1. Sc4SnTe4 (C2/m): r2SCAN+rVV10 volume 27.8 Å³/atom
2. Sr3YSn12 (P4/mmm): r2SCAN meta-GGA bulk modulus 49 GPa
3. Ca2AgAu3Ge4 (P-4m2): r2SCAN meta-GGA mean Bader basin volume (Ca) 14.6 Å³, mean Bader basin volume (Ag) 20.1 Å³, mean Bader basin volume (Au) 26.0 Å³, mean Bader basin volume (Ge) 19.6 Å³
4. Ag2Ta4O11 (R-3c), silver on the tantalum site, site 6b at 0 0 0: r2SCAN with HSE06 band edges zero phonon line (hole capture at charge -4) 2.13 eV
5. CaLaMgTaO6 (P21): r2SCAN+U volume 12.3 Å³/atom
6. Mg6ZnSn (Amm2): r2SCAN meta-GGA mean Bader charge (Zn) -2.01 e, mean Bader charge (Sn) -2.66 e
7. ordered Hf0.5Ti0.5Ge2 (Amm2), (010) surface plane, 7.4 Å film: AM05 computed band gap 0.00 eV
8. C14H15ClN2OPd (P-1): r2SCAN+rVV10 energy above hull 233 meV/atom, cohesive energy 4.83 eV/atom, density 1.78 g/cm³
9. La3SbBiAs (C2/c), at 2 GPa: DFT-LDA density of states within about 0.4 eV of the Fermi level 0.210 states/eV per atom
10. HfGe2 (Cmcm): r2SCAN meta-GGA elastic constant (C44) 73.7 GPa, elastic constant (C55) 106 GPa, elastic constant (C66) 68.2 GPa
11. Y2Cu2In (P4/mbm): r2SCAN meta-GGA reflectance (450 nm) 46 %, reflectance (550 nm) 43 %, reflectance (633 nm) 54 %, reflectance (650 nm) 55 %
12. Sc3Ni2Ga (P4/mmm): BEEF-vdW density of states within about 0.2 eV of the Fermi level 0.692 states/eV per atom
13. YSb3S6 (P21/m), p-type carriers: r2SCAN+SOC (remark: The undoped crystal's own electrons and holes change the coefficient by 10 μV/K or more up to 10¹⁸ per cm³ at 900 K, and the second set's often at heavier doping and lower temperature too. Those values hang on the gap, and on giving electrons and holes the same relaxation time. r2SCAN usually makes a gap too narrow. HSE06 gives these bands a gap of 1.49 eV) Seebeck coefficient at 300 K (doping 1e+18 per cm³) 542 μV/K, Seebeck coefficient at 300 K (doping 1e+19 per cm³) 345 μV/K, Seebeck coefficient at 300 K (doping 1e+20 per cm³) 155 μV/K
14. Ti2Se (P63/mmc): HISS lowest optical phonon at the zone centre (negative if imaginary) 110.0 cm⁻¹
15. ordered Mg0.5Cd0.5O (Pmmn), neutral missing oxygen atom (next to 4 Cd and 2 Mg), 32-atom cell: GW (G0W0@r2SCAN) computed widest gap near the Fermi level 2.607 eV, computed gap between filled and empty levels 2.607 eV
16. SrMgAgAu (R3m): r2SCAN meta-GGA plasma frequency 5.63 eV, rms Fermi velocity 8.37 ×10⁵ m/s, resistivity times mean free path 13.8 ×10⁻¹⁶ Ω m², lowest plasma frequency 3.92 eV, highest plasma frequency 6.32 eV, resistivity times mean free path along best axis 11.3 ×10⁻¹⁶ Ω m²